First-principles data

Sr3SbBO3 [P63/mmc] | HSE06 | calculated minimum vertical gap between the valence and conduction bands: 3.04 eV
NH4NaMnP2O7·3H2O [Cc] | r²SCAN+U | number of 2p electrons per nitrogen atom in filled states: 4.2 | DOS-weighted average of E − E_VBM over occupied N 2p states: -8.51 eV | number of 1s electrons per hydrogen atom in filled states: 0.4 | DOS-weighted average of E − E_VBM over occupied H 1s states: -8.31 eV
Ti4PdAl [P4/mmm] | r²SCAN | average volume of palladium atoms by Bader partitioning: 21.9 Å³ | average volume of aluminum atoms by Bader partitioning: 20.4 Å³
Mg2FeIr5B2 [P4/mbm] | r²SCAN | elastic shear modulus: 121 GPa | Young's modulus (Y): 311 GPa | negative ratio of transverse to axial strain: 0.28 | theoretical density: 14.1 g/cm³ | bulk modulus: 238 GPa | universal elastic anisotropy index: 0.09
AgInSeTe (010) surface [Cc], 4.4-Å-thick slab | WC | E_vac − E_CBM: 3.78 eV
Co6GaAl5 [Cmmm], (021) surface, ending in half a plane of Ga over Co | r²SCAN | work function φ: 4.49 eV
Na3IBr6 [P21/c] | r²SCAN+rVV10 | shortest I–Br distance: 2.69 Å | shortest Na–Br distance: 2.89 Å
InAl2P3 [Cc] | HSE06 | calculated band gap E_g: 2.32 eV
Fe2TaGe [Fm-3m] | r²SCAN with spin–orbit coupling | magnetocrystalline anisotropy K: -1.52 MJ/m³ | magnetocrystalline energy: -0.25 meV per magnetic atom
α-BaAlF5 | r²SCAN (remark: signs depend on the cell's orientation) | d14 (SHG): -0.14 pm/V
La2TiNbGe2 [P-4m2], +2% biaxial strain in the (001) plane | r²SCAN | density of states within about 0.2 eV of the Fermi energy: 0.943 states/eV per atom | energy relative to the unstrained structure: 8.359 meV atom⁻¹ | mean biaxial stress (tension positive): 2.424 GPa
V4Rh4Pt5 [I4/m] | r²SCAN | electric field gradient V_zz at V: 0.56 ×10²¹ V/m² | magnitude of e²qQ/h at the V site: 0.710 MHz | max. NQR freq. (V): 0.152 MHz | electric field gradient V_zz at Rh: 3.25 ×10²¹ V/m² | EFG asymmetry parameter η at the Rh site: 0.87
ZrNiGa5 [P4/mmm] | r²SCAN | average volume per atom: 16.1 Å³ per atom
Sr2TaIr4Ge3 [P-4m2] | r²SCAN | average volume of strontium atoms by Bader partitioning: 17.0 Å³ | average volume of tantalum atoms by Bader partitioning: 15.5 Å³ | average volume of iridium atoms by Bader partitioning: 23.7 Å³ | average volume of germanium atoms by Bader partitioning: 16.0 Å³
Ti5AlC2 [P-6m2] | OFR2 | density of states within about 0.2 eV of the Fermi energy: 0.453 states/eV per atom
Cs2MgSnTe4 (001) surface [C2/c] | r²SCAN+rVV10 | surface ionization energy: 4.50 eV
Mg6AgZn2 [P-3m1] | r²SCAN | worst-axis ρ_0λ: 14.4 ×10⁻¹⁶ Ω m²
La5MgS8 [I-4] | r²SCAN | ε_2^inter(3 eV): 1.7 | ε_2^inter(5 eV): 9.3
Zr3Fe2Ir (110) surface [P4/mmm], 9.0-Å-thick slab | PBEsol | work function φ: 4.15 eV
Cs2MnAuSe4 [Amm2] | r²SCAN+rVV10 | m_h* (∥ b): 2.8 m_0 | hole effective mass along [100]: 4.3 m_0 | m_h* (∥ c): 17 m_0
ordered Ta0.8125Nb0.1875 [Amm2], neutral Ta vacancy (V_{Ta}) (site 5 of 7), supercell of 32 atoms | HSE06 (remark: doubtful) | density of states within about 0.4 eV of the Fermi energy: 0.960 states/eV per atom
SrSi2 [R-3m] | PBEsol | resistivity ρ at 300 K: 26.4 micro-ohm cm
Mg2Cd5S7 [R3m] | r²SCAN | average volume per atom: 24.6 Å³ per atom
BaHfGe2O7 [C2], at 600 K | r²SCAN | κ_L,a: 2.4 W/m·K | lattice thermal conductivity along the b axis: 1.5 W/m·K | phonon thermal conductivity parallel to c: 2.6 W/m·K